- ZrCrNi4 in F-43m, no. 216, Ni_Cr^0 defect, 24-atom cell: PBEsol+DMFT (remark: not the ground state) largest screened d-shell local moment in the paramagnetic phase 4.111 μB, largest instantaneous d-electron local moment 4.232 μB
- Ni5LiP in P4/mmm, +1.5% uniaxial strain along [110]: PBEsol+DMFT largest screened d-shell local moment in the paramagnetic phase 0.336 μB, largest instantaneous d-electron local moment 0.996 μB, quasiparticle mass renormalisation 1.725
- D019 Ti3In in P6_3/mmc, no. 194, (10-10) surface plane, 5.1 Å film: PBEsol+DMFT largest screened d-shell local moment in the paramagnetic phase 0.407 μB, largest instantaneous d-electron local moment 1.750 μB, quasiparticle mass renormalisation 1.285
- Ni3Co in P6_3/mmc, no. 194: PBEsol+DMFT largest screened d-shell local moment in the paramagnetic phase 1.266 μB, largest instantaneous d-electron local moment 1.748 μB, quasiparticle mass renormalisation 2.567